Calculated properties

Crystal, Symmetry, System, Theory, Remark, Result
Sc3O4, P-1, -, DFT (r2SCAN), -, heat of formation -3.6 eV atom⁻¹
KLiBe2F6, C2/c, -, DFT (r2SCAN), -, EFG tensor eigenvalue Vzz for K 1.59 ×10²¹ V/m²; (Vxx − Vyy)/Vzz at the K site 0.05; unsigned quadrupole coupling constant (QCC) of K 2.32 MHz; highest nuclear quadrupole resonance frequency of potassium 1.16 MHz; EFG tensor eigenvalue Vzz for Li -0.076 ×10²¹ V/m²; (Vxx − Vyy)/Vzz at the Li site 0.54
Ba2Zn3Al2, C2/m, -, DFT (r2SCAN), -, cell volume per atom 25 Å³/atom
C3H8Cl5N2NaO2Os(101), P-1, "top layer H, then O", r2SCAN+rVV10, -, surface energy σ 0.2 J/m^2
LiSe, Cmce, -, DFT-PBEsol, doubtful: it relaxed to a cell whose proportions differ from the given one's by over 8%, hole conductivity effective mass (directional harmonic mean) 0.830 mₑ
Y3CoRu2, P4/mmm, -, DFT (r2SCAN), -, yttrium 4d density of states at the Fermi energy per eV per yttrium atom 0.33; cobalt 3d density of states at the Fermi energy per eV per cobalt atom 0.28; ruthenium 4d density of states at the Fermi energy per eV per ruthenium atom 0.45
MnFe14Ir, Cmmm, -, DFT (r2SCAN), -, plasma frequency ωp 4.76 eV; RMS Fermi velocity 4.35 ×10⁵ m/s; ρ0λ product 12.0 ×10⁻¹⁶ Ω m²; lowest plasma frequency ωp 4.68 eV; max. plasma freq. 4.84 eV; ρ0λ along the best axis 10.6 ×10⁻¹⁶ Ω m²
C6H8Li2O4, P-1, -, r2SCAN+rVV10, -, calculated band gap of the monolayer 5.57 eV
Ti8Sn2Te, C2/m, -, DFT (r2SCAN), -, heat of formation -0.3 eV atom⁻¹
Sr6Ni5O15, R32, -, r2SCAN+U, -, calculated Eg 1.2 eV
Rb2UTaS6, R-3m, -, r2SCAN+rVV10, -, me* 7.20 mₑ
cubic indium phosphide, F-43m, Na_In defect, DD-RSH-CAM, further charges may be stable, free-to-bound emission linewidth at room temperature (electron capture in charge state -1) 0.27 eV